{"compound": "InAlO3 (indium aluminum oxide)", "space_group": "#62", "system": "conduction electrons", "method": "HSE06 with spin–orbit coupling", "Seebeck coefficient at 300 K (doping 1e+18 per cm³) [μV/K]": -340, "Seebeck coefficient at 300 K (doping 1e+19 per cm³) [μV/K]": -157, "Seebeck coefficient at 300 K (doping 1e+20 per cm³) [μV/K]": -44}
{"compound": "CsCu3O2 (cesium copper oxide)", "space_group": "#164", "system": "p-type carriers", "method": "HSE06 with spin–orbit coupling", "Seebeck coefficient at 300 K (doping 1e+18 per cm³) [μV/K]": 569, "Seebeck coefficient at 300 K (doping 1e+19 per cm³) [μV/K]": 373, "Seebeck coefficient at 300 K (doping 1e+20 per cm³) [μV/K]": 200, "Seebeck coefficient at 300 K (doping 1e+21 per cm³) [μV/K]": 78}
{"compound": "2H-CuInO2", "space_group": "P63/mmc", "system": "holes", "method": "HSE06 with spin–orbit coupling", "Seebeck coefficient at 300 K (doping 1e+18 per cm³) [μV/K]": 763, "Seebeck coefficient at 300 K (doping 1e+19 per cm³) [μV/K]": 565, "Seebeck coefficient at 300 K (doping 1e+20 per cm³) [μV/K]": 366, "Seebeck coefficient at 300 K (doping 1e+21 per cm³) [μV/K]": 169}
{"compound": "6R-lead(II) iodide", "space_group": "#166", "system": "p-type carriers", "method": "r2SCAN with spin–orbit coupling", "Seebeck coefficient at 300 K (doping 1e+18 per cm³) [μV/K]": 460, "Seebeck coefficient at 300 K (doping 1e+19 per cm³) [μV/K]": 268, "Seebeck coefficient at 300 K (doping 1e+20 per cm³) [μV/K]": 126, "Seebeck coefficient at 300 K (doping 1e+21 per cm³) [μV/K]": 111}
{"compound": "Ca2PtSnO6", "space_group": "P21/c", "system": "holes", "method": "HSE06 with spin–orbit coupling", "Seebeck coefficient at 300 K (doping 1e+18 per cm³) [μV/K]": 578, "Seebeck coefficient at 300 K (doping 1e+19 per cm³) [μV/K]": 380, "Seebeck coefficient at 300 K (doping 1e+20 per cm³) [μV/K]": 195, "Seebeck coefficient at 300 K (doping 1e+21 per cm³) [μV/K]": 75}
{"compound": "magnesium orthovanadate (Mg3V2O8)", "space_group": "#64", "system": "conduction electrons", "method": "HSE06 with spin–orbit coupling", "remark": "The electrons are so heavy that they may hop rather than move in bands, which the calculation assumes", "Seebeck coefficient at 300 K (doping 1e+18 per cm³) [μV/K]": -741, "Seebeck coefficient at 300 K (doping 1e+19 per cm³) [μV/K]": -543, "Seebeck coefficient at 300 K (doping 1e+20 per cm³) [μV/K]": -345, "Seebeck coefficient at 300 K (doping 1e+21 per cm³) [μV/K]": -157}
{"compound": "SrCa3Sn2", "space_group": "Pmc21", "system": "holes", "method": "r2SCAN with spin–orbit coupling", "remark": "The undoped crystal's own electrons and holes change the coefficient by 10 μV/K or more up to 10¹⁸ per cm³ at 600 K and up to 10¹⁹ at 900 K, and the second set's often at heavier doping and lower temperature too. Those values, of which some even have their sign reversed, hang on the gap, and on giving electrons and holes the same relaxation time. r2SCAN usually makes a gap too narrow. HSE06 gives these bands a gap of 0.57 eV", "Seebeck coefficient at 300 K (doping 1e+18 per cm³) [μV/K]": 450, "Seebeck coefficient at 300 K (doping 1e+19 per cm³) [μV/K]": 257, "Seebeck coefficient at 300 K (doping 1e+20 per cm³) [μV/K]": 98, "Seebeck coefficient at 300 K (doping 1e+21 per cm³) [μV/K]": 23}
{"compound": "lanthanum oxybromide (LaOBr)", "space_group": "#129", "system": "p-type carriers", "method": "r2SCAN with spin–orbit coupling", "Seebeck coefficient at 300 K (doping 1e+18 per cm³) [μV/K]": 573, "Seebeck coefficient at 300 K (doping 1e+19 per cm³) [μV/K]": 380, "Seebeck coefficient at 300 K (doping 1e+20 per cm³) [μV/K]": 216, "Seebeck coefficient at 300 K (doping 1e+21 per cm³) [μV/K]": 96}
{"compound": "LaTeCl", "space_group": "P4/nmm", "system": "electrons", "method": "r2SCAN with spin–orbit coupling", "remark": "The undoped crystal's own electrons and holes change the coefficient by 10 μV/K or more up to 10¹⁸ per cm³ at 900 K, and the second set's often at heavier doping and lower temperature too. Those values hang on the gap, and on giving electrons and holes the same relaxation time. r2SCAN usually makes a gap too narrow. HSE06 gives these bands a gap of 0.89 eV", "Seebeck coefficient at 300 K (doping 1e+18 per cm³) [μV/K]": -396, "Seebeck coefficient at 300 K (doping 1e+19 per cm³) [μV/K]": -206, "Seebeck coefficient at 300 K (doping 1e+20 per cm³) [μV/K]": -65}